DFT results

Fd-3m carbon(100) covered by Fm-3m potassium iodide (100) by r2SCAN+rVV10 with HSE06 band edges => ΔEv (KI relative to C) 0.10 eV, ΔEc (KI relative to C) -0.49 eV
ZrRuPt2 (P4/mmm) by r2SCAN => absorptive part of the interband relative permittivity at 0.5 eV 37, absorptive part of the interband relative permittivity at 0.75 eV 40, absorptive part of the interband relative permittivity at 1 eV 38, absorptive part of the interband relative permittivity at 1.25 eV 35, absorptive part of the interband relative permittivity at 1.5 eV 27, absorptive part of the interband relative permittivity at 2 eV 20